DFT results

1. trigonal Gd2I2Si (P-3m1, trigonal): r2SCAN unit cell volume 173.1 Å³, number of formula units Z 1
2. rhombohedral Ge5Nb2Ta2W (R-3m, rhombohedral): PET-OMat-S (machine-learned potential) unit cell volume (hexagonal axes) 543.2 Å³, number of formula units Z 3
3. CuAl (P2/m): PBEsol unit cell volume 79.17 Å³, number of atoms in the cell 6
4. monoclinic GeMn4Sc4Si3 (Pm, monoclinic): MACE-MPA-0 (machine-learned potential) unit cell volume 192.3 Å³, number of formula units Z 1, volume per atom 16.02 Å³
5. CaZn2Si2 (I4/mmm): LDA unit cell volume 170.3 Å³, number of formula units Z 2
6. Ti3VSi8 (C222): CHGNet 0.3.0 (machine-learned potential) unit cell volume 330.3 Å³, number of formula units Z 2
7. tetragonal Al4Ti4Zn (I4/mmm, tetragonal): r2SCAN unit cell volume 285.7 Å³, number of formula units Z 2
8. monoclinic AuSn3Tl2 (Cm, monoclinic): r2SCAN unit cell volume 336.2 Å³, number of formula units Z 2
9. hexagonal Li2O2 (P-62m, hexagonal): r2SCAN unit cell volume 96.72 Å³, number of formula units Z 3
10. orthorhombic Ag2Ga4HgLa2Zn (C222, orthorhombic): LDA unit cell volume (20 atoms) 397.7 Å³, volume per atom 19.89 Å³
11. orthorhombic AgNbO7Se2 (Cmcm, orthorhombic): PBE+D3(BJ) unit cell volume 618.6 Å³, number of atoms in the cell 44, volume per atom 14.06 Å³
12. orthorhombic HfO8SiZr2 (Pmmn, orthorhombic): PBEsol unit cell volume 272.4 Å³, number of atoms in the cell 24, volume per atom 11.35 Å³
13. TaNbN2 (Pm): PET-OMAD-S (machine-learned potential) unit cell volume 127.8 Å³, number of formula units Z 3, volume per atom 10.65 Å³
14. orthorhombic AgAuO (Cmme, orthorhombic): PBEsol unit cell volume 205.1 Å³, number of formula units Z 4
15. orthorhombic CdSb2Sr2 (Cmc21, orthorhombic): HSE06 unit cell volume (20 atoms) 681.6 Å³
16. orthorhombic Cd3Se4Zn (Amm2, orthorhombic): PBEsol unit cell volume (16 atoms) 425.5 Å³
17. hexagonal CHf2N (P-6m2, hexagonal): PBEsol unit cell volume (Z = 2) 94.92 Å³, volume per atom 11.87 Å³
18. trigonal Al2Zn (P-3m1, trigonal): rev-vdW-DF2 unit cell volume 47.91 Å³, number of atoms in the cell 3
19. rhombohedral Ca2N (R-3m, rhombohedral): PBE unit cell volume (hexagonal axes, 9 atoms) 217.2 Å³
20. Sc3Zn4Si2 (P-62m): AM05 unit cell volume (Z = 1) 144.7 Å³, volume per atom 16.07 Å³
21. rhombohedral KNi2O4 (R-3m, rhombohedral): r2SCAN unit cell volume (hexagonal axes, 42 atoms) 523.7 Å³
22. tetragonal Al14Ca12O33 (I-4, tetragonal): HSE06 unit cell volume (118 atoms) 1718 Å³
23. monoclinic Cd3MgS2Se2 (Cm, monoclinic): PET-MAD-S 1.6 (machine-learned potential) unit cell volume 422.0 Å³, number of formula units Z 2
24. hexagonal La2PPd2Sb (P-6m2, hexagonal): r2SCAN unit cell volume 140.7 Å³, number of formula units Z 1